Compound & Space group & System & Theory & Remark & net magnetic moment μ [Bohr magnetons per atom] \\
\hline
CuSrS2O6 & P21/m & - & r²SCAN & - & 0.00 \\
ScZrRuFe intermetallic & F-43m & (110) surface, t_film = 8.9 Å & r²SCAN & - & 0.42 \\
hafnium vanadium oxide (HfV2O4) & I41/amd & - & mBEEF & - & 0.00 \\
thallium manganese chromium selenide (Tl3MnCr3Se8) & R-3m & - & r²SCAN & - & 0.81 \\
Ta2Co2Au intermetallic & P4/mbm & - & r²SCAN & - & 0.00 \\
Cs2Nd2SeO6TeI4 & Pm & - & HSE06 & 4f moments left out & 0.00 \\
potassium cobalt oxide (K5Co2O6) & C2/c & - & r²SCAN+U & - & 0.00 \\
Bi4Au3O12 & Im-3 & - & r²SCAN & - & 0.00 \\
MnGeCl4 & C2/m & - & r²SCAN+rVV10 & - & 0.83 \\
tetragonal Mo5Si3 & I4/mcm & - & r²SCANh & - & 0.00 \\
Pd13Cu19 intermetallic & Fm-3m & - & r²SCAN & - & 0.00 \\
MnGeBr4 & C2/m & at the lattice parameters of MnGeCl4 & rVV10 & - & 0.83 \\